DFT-r2SCAN run on AgMgAsO4 (I-4) finished: number of 4d electrons per silver atom in filled states = 9.9, normalized first moment of the occupied Ag 4d projected density of states about the VBM = -1.18 eV, number of 4s electrons per arsenic atom in filled states = 0.5, normalized first moment of the occupied As 4s projected density of states about the VBM = -8.98 eV, number of 4p electrons per arsenic atom in filled states = 1.2, normalized first moment of the occupied As 4p projected density of states about the VBM = -5.48 eV
r²SCAN+rVV10 run on Cs2GeSe3 (C2/m), (001) slab, top layer a half-occupied layer of Se, then CsGe finished: surface energy = 0.4 J m-2
DFT-HSE06 run on CoHF3 (P21/c) finished: largest sphere-integrated Co moment magnitude = 2.65 μ_B
TM run on AgZn2InS4 (I-42m) finished: formation energy = -0.6 eV atom⁻¹
DFT-HSE06 run on C7H11ClN2OS (C2) finished: theoretical band gap Eg = 5.0 eV
the study of a defect in HSE06 (with r²SCAN's lattice and size correction) run on zinc silicate (R-3), H(i) finished: HSE06 donor charge transition level below the conduction band minimum = 0.62 eV, defect acceptor charge transition level (CTL) relative to EV from the HSE06 hybrid functional = 4.21 eV, min(ET − EV, EC − ET) for the deepest defect level in HSE06 = 0.62 eV, H⁺ interstitial formation energy at the valence band edge with respect to gas-phase H2 (HSE06 hybrid functional) = -2.10 eV
r²SCAN+rVV10 and r²SCAN run on Rb6HgS4 (P63mc) finished: αe = 1.96, Eb (electron polaron) = 53 meV, effective mass of the electron polaron = 0.52 m₀, Fröhlich α (holes) = 7.20, mean LO phonon frequency ωLO = 26 meV
r²SCAN+U run on MgCrPuO6 (P-31c) finished: theoretical band gap Eg = 0.1 eV
DFT-r2SCAN run on AgBi(CO3)2 (C2/c) finished: Vzz at the C nucleus = 3.78 ×10²¹ V/m², EFG asymmetry parameter η at the C site = 0.32
DFT-HSE06 run on Rb2As3 (Fmmm) finished: mean atomic volume = 37 Å^3/atom
DFT-HSE06 run on CsKPuCl6 (P-31c) finished: theoretical smallest valence-to-conduction band separation at the same k-point = 2.96 eV
DFT-r2SCAN run on GaAlN2 (Pmc21) finished: theoretical smallest valence-to-conduction band separation at the same k-point = 3.56 eV
DFT-HSE06 run on Na2WF7 (C2/c) finished: theoretical band gap Eg = 2.0 eV
DFT-r2SCAN run on Ga5P3Te2S (Pmm2) finished: a-axis hole effective mass = 0.22 m₀, m*h,∥c = 0.83 m₀, b-axis hole mass mh,b = 45 m₀
DFT-r2SCAN run on copper(I) sulfide (Pnma) finished: number of 3d electrons per copper atom in filled states = 9.8, normalized first moment of the occupied Cu 3d projected density of states about the VBM = -2.71 eV, number of 3p electrons per sulfur atom in filled states = 4.9, normalized first moment of the occupied S 3p projected density of states about the VBM = -4.82 eV
DFT-r2SCAN run on Li3Tl (Fm-3m), +1% biaxial strain in the (111) plane, other dimensions held finished: minimum optical phonon frequency ω_min at the Γ point (imaginary modes negative) = 175.2 cm^-1
DFT-HSE06 run on Mg2CdSeS2 (Cmc21) finished: theoretical smallest valence-to-conduction band separation at the same k-point = 3.44 eV
PET-MAD-S 1.6 (machine-learned potential) run on K3RhClF5 (Cm) (remark: without LO-TO splitting) finished: maximum zone-center phonon frequency (no LO-TO splitting) = 513 cm^-1
r²SCAN + SOC run on magnesium chromate (C2/m), holes (remark: The holes are so heavy that they may hop rather than move in bands, which the calculation assumes) finished: max. power factor/τ (T = 300 K) = 11 ×10¹⁰ W/(m K² s), max. power factor/τ (T = 600 K) = 12 ×10¹⁰ W/(m K² s), max. power factor/τ (T = 900 K) = 13 ×10¹⁰ W/(m K² s)
r²SCAN+rVV10 run on Rb2MnSe2 (Ibam) finished: magnetization M = 0.0 μB per atom
r²SCAN+rVV10 with HSE06 band edges run on CdAl4Sb4S (R3m), H(i), in the growth that favours it most finished: midgap formation energy = 1.57 eV
GFN1-xTB (tight binding) run on SnGe7C2 (I-4m2), +1% biaxial strain in the (100) plane finished: mean atomic volume = 20 Å^3/atom
DFT-r2SCAN run on Ir4Zn2SnGe (P4/mmm) finished: formation energy = -0.2 eV atom⁻¹
r²SCAN+rVV10 run on RuOF2 (Pca21) (remark: elastically unstable) finished: C11 = 207 GPa, C12 = 20.5 GPa, C13 = 88.8 GPa, C22 = 75.4 GPa, C23 = 18.0 GPa, C33 = 187 GPa